Simulation summary

With r2SCAN meta-GGA, we obtain for Ag5Te2Br in Pnma a volume of the conventional unit cell (Z = 8) of 1554 Å³. With DFT-LDA, we obtain for RbKLaYO4 in P2/m a conventional cell volume of 134.6 Å³ and a number of atoms in the cell of 8. Calculations on Ba₃Sr₂Ca in Pm with HSE06 hybrid DFT yield a volume of the conventional unit cell of 360.4 Å³, a number of formula units Z of 1 and a volume per atom of 60.06 Å³. Calculations on wurtzite mercuric telluride in P6₃mc with DFT (PBEsol) yield a unit-cell volume of 139.0 Å³, a number of atoms in the cell of 4 and a volume per atom of 34.76 Å³.